DFT results

At the SOGGA level, neutral antisite copper on the lanthanum sublattice (Cu_La) in La2PdCu3Ge4 (space group P-4m2) (supercell size: 30 atoms, reference: pure elements) (remark: doubtful: it includes the strain energy of another functional's geometry) shows a ΔEf of 5.0 eV.

According to hybrid DFT (HSE06), a neutral silicon vacancy defect (Vac_Si) (next to 3 Co, 4 Hf, 1 Si and 1 Zr) in Hf2ZrCo2Si3 (space group Cmcm) (supercell size: 48 atoms, reference: pure elements) (remark: doubtful: it includes the strain energy of another functional's geometry) has a ΔEf of 3.6 eV.

At the r²SCAN+D3(BJ) level, a neutral titanium vacancy defect (Vac_Ti) in Ti2NbZn (space group P4/mmm) (supercell size: 32 atoms, reference: pure elements) shows a ΔEf of 2.6 eV.

According to DFT-PBEsol, a neutral selenium vacancy defect (Vac_Se) in MgZn5S5Se (space group P3m1) (supercell size: 48 atoms, reference: pure elements) has a ΔEf of 3.4 eV.

At the rVV10 level, a neutral gallium vacancy defect (Vac_Ga) (site 1 of 2) in ordered In0.75Ga0.25Se (space group P1) (supercell size: 32 atoms, reference: pure elements) shows a ΔEf of 2.3 eV.

At the DFT-PBEsol level, a neutral Pd vacancy in LiPd2 (space group Fd-3m) (24-atom cell, Li-rich) (remark: doubtful) shows a ΔEf of 1.3 eV.

At the PET-OMat-S (machine-learned potential) level, neutral antisite aluminum on the titanium sublattice (Al_Ti) (next to 2 Al and 10 Ti) in Ti7Al (space group Fm-3m) (Ti-rich limit, 32-atom supercell) shows a ΔEf of 0.0 eV.

At the hybrid DFT (HSE06) level, a neutral copper vacancy defect (Vac_Cu) (site 1 of 3) in Cu2O3 (space group Cmmm) (Cu-rich limit, 30-atom supercell) (remark: doubtful: it includes the strain energy of another functional's geometry) shows a ΔEf of 4.8 eV.

According to r²SCAN+rVV10, a neutral selenium vacancy defect (Vac_Se) in Ca8Ga2As2Se7 (space group P-3m1) (Se-rich) has a ΔEf of 5.1 eV.

At the r²SCAN+SOC level, a neutral carbon vacancy defect (Vac_C) in Sc3CAs (space group Cmcm) (supercell size: 30 atoms, reference: pure elements) shows a ΔEf of 1.7 eV.

According to r²SCAN+rVV10, a neutral Ta vacancy in 6R-TaSe2 (space group R3m) (site 3a at 0 0 0, Ta-rich) has a ΔEf of 3.0 eV.

At the DFT-PBEsol level, neutral antisite potassium on the thallium sublattice (K_Tl) in K2TlCl3 (space group Immm) (supercell size: 30 atoms, reference: pure elements) shows a ΔEf of -2.0 eV.

According to vdW-DF, neutral antisite indium on the rhodium sublattice (In_Rh) in RhAg2In (space group P4/mmm) (supercell size: 32 atoms, reference: pure elements) (remark: doubtful: it includes the strain energy of another functional's geometry) has a ΔEf of 2.4 eV.

Experimentally, C (graphite, P63/mmc) has a vacancy formation energy of 7 eV (for C). At the r²SCAN+rVV10 level, a neutral lattice vacancy (Vac_C) in graphite (C) (space group P6_3/mmc) (C-rich chemical potential, lattice site 2c, frac. coords. [1/3, 2/3, 0.25]) shows a ΔEf of 8.2 eV.

According to DFT (r2SCAN), a neutral O interstitial in SiP2O7 (space group P21/c) (40-atom cell, from the pure elements) has a ΔEf of 3.1 eV.

At the PET-OMat-S (machine-learned potential) level, a neutral interstitial nitrogen atom (N_i) in Au5Cu3Sn8 (space group P3m1) (supercell size: 48 atoms, reference: pure elements) shows a ΔEf of 1.8 eV.